Calculated properties

crystal  space group  case  theory  longest Cl bond length in the first coordination shell [Å]  ΔV/V [%]
orthorhombic MnO3Cl  Cmc2_1  at 2 GPa  HSE06+D3  2.068  -15.52